DFT results

BaO6RhSb in P312, trigonal, at 600 kelvin by r2SCAN -> median vg of heat-carrying phonons along the direction of lowest κ 1.7 km s⁻¹, median τ of heat-carrying phonons along the direction of lowest κ 5.4 ps
manganese chromium oxide (Mn5CrO12) in C2/m, monoclinic, at 300 kelvin by r2SCAN+U+rVV10 -> median vg of heat-carrying phonons along the direction of lowest κ 1.8 km s⁻¹, median τ of heat-carrying phonons along the direction of lowest κ 26 ps
calcium gallium aluminum selenide (CaGaAlSe4) in P4/nbm, tetragonal, at 300 kelvin by r2SCAN+rVV10 -> median vg of heat-carrying phonons along the direction of lowest κ 1.6 km s⁻¹, median τ of heat-carrying phonons along the direction of lowest κ 8.1 ps
Co(VO)2(PO4)2·4H2O in P-1, triclinic, at 300 kelvin by r2SCAN+U -> median speed of heat-carrying phonons 2.8 km s⁻¹
B2O6SrTi in R-3, rhombohedral, at 600 kelvin by r2SCAN -> median group velocity of heat-carrying phonons along the direction of highest thermal conductivity 2.6 km s⁻¹, median lifetime of the phonons responsible for heat conduction along the easiest heat-flow direction 1.8 ps
KSmSe2 in R-3m, at 300 K by r2SCAN+rVV10 -> median group velocity of heat-carrying phonons along the direction of highest thermal conductivity 1.5 km s⁻¹, median lifetime of the phonons responsible for heat conduction along the easiest heat-flow direction 12 ps
Ce2CdO2Se2 in P42/nmc, at 300 K by r2SCAN -> median vg of heat-carrying phonons along the direction of lowest κ 1.9 km s⁻¹, median τ of heat-carrying phonons along the direction of lowest κ 56 ps
CrPS4 in C2/m, monoclinic, at 300 kelvin by r2SCAN+rVV10 -> median group velocity of heat-carrying phonons along the direction of highest thermal conductivity 3.0 km s⁻¹, median lifetime of the phonons responsible for heat conduction along the easiest heat-flow direction 24 ps
barium erbium copper sulfide (BaErCuS3) in Cmcm, orthorhombic, at 300 kelvin by r2SCAN -> median group velocity of heat-carrying phonons along the direction of highest thermal conductivity 1.5 km s⁻¹, median lifetime of the phonons responsible for heat conduction along the easiest heat-flow direction 11 ps
SiNF in Pmn21, at 300 K by r2SCAN+rVV10 -> median vg of heat-carrying phonons along the direction of lowest κ 2.2 km s⁻¹, median τ of heat-carrying phonons along the direction of lowest κ 24 ps
Ca4F2O3 in C2/m, monoclinic, at 300 kelvin by r2SCAN -> median vg of heat-carrying phonons along the direction of lowest κ 2.4 km s⁻¹, median τ of heat-carrying phonons along the direction of lowest κ 6.6 ps
rubidium palladium sulfide (Rb2Pd3S4) in Fddd, orthorhombic, at 300 kelvin by r2SCAN -> median vg of heat-carrying phonons along the direction of lowest κ 1.1 km s⁻¹, median τ of heat-carrying phonons along the direction of lowest κ 13 ps
CrKO8S2 in P-3, trigonal, at 300 kelvin by r2SCAN+U -> median vg of heat-carrying phonons along the direction of lowest κ 1.3 km s⁻¹
Nb3SBr7 in P3m1, at 600 K by r2SCAN+rVV10 -> median vg of heat-carrying phonons along the direction of lowest κ 1.4 km s⁻¹, median τ of heat-carrying phonons along the direction of lowest κ 18 ps
BiBrCdS2 in C2/m, monoclinic, at 300 kelvin by r2SCAN -> median vg of heat-carrying phonons along the direction of lowest κ 1.0 km s⁻¹, median τ of heat-carrying phonons along the direction of lowest κ 10 ps
Bi2IO4Y in P4/mmm, tetragonal, at 600 kelvin by r2SCAN -> median vg of heat-carrying phonons along the direction of lowest κ 1.6 km s⁻¹, median τ of heat-carrying phonons along the direction of lowest κ 17 ps
Br2ClOTa in C2/m, monoclinic, at 300 kelvin by r2SCAN+rVV10 -> median vg of heat-carrying phonons along the direction of lowest κ 1.3 km s⁻¹, median τ of heat-carrying phonons along the direction of lowest κ 21 ps
BaMn2O9P2 in C2, monoclinic, at 600 kelvin by r2SCAN+U -> median group velocity of heat-carrying phonons along the direction of highest thermal conductivity 2.1 km s⁻¹, median lifetime of the phonons responsible for heat conduction along the easiest heat-flow direction 1.9 ps
CrBr3 in R-3, at 300 K by r2SCAN+U+rVV10 -> median vg of heat-carrying phonons along the direction of lowest κ 1.2 km s⁻¹, median τ of heat-carrying phonons along the direction of lowest κ 23 ps
Na2Mg(SeO4)2·2H2O in P-1, triclinic, at 300 kelvin by r2SCAN -> median speed of heat-carrying phonons 2.7 km s⁻¹, κ-weighted median phonon relaxation time 3.5 ps
copper vanadium oxide (CuV3O8) in P-1, triclinic, at 300 kelvin by r2SCAN -> median vg of heat-carrying phonons along the direction of lowest κ 1.8 km s⁻¹, median τ of heat-carrying phonons along the direction of lowest κ 6.7 ps
GaGeS in R-3m, rhombohedral, at 600 kelvin by r2SCAN+rVV10 -> median vg of heat-carrying phonons along the direction of lowest κ 1.7 km s⁻¹, median τ of heat-carrying phonons along the direction of lowest κ 68 ps
Cl2CuO2Sr2 in I4/mmm, tetragonal, at 600 kelvin by r2SCAN -> median group velocity of heat-carrying phonons along the direction of highest thermal conductivity 2.5 km s⁻¹, median lifetime of the phonons responsible for heat conduction along the easiest heat-flow direction 2.3 ps
barium calcium aluminum arsenide (Ba2CaAl2As4) in C2/m, monoclinic, at 300 kelvin by r2SCAN+rVV10 -> median group velocity of heat-carrying phonons along the direction of highest thermal conductivity 1.5 km s⁻¹, median lifetime of the phonons responsible for heat conduction along the easiest heat-flow direction 8.8 ps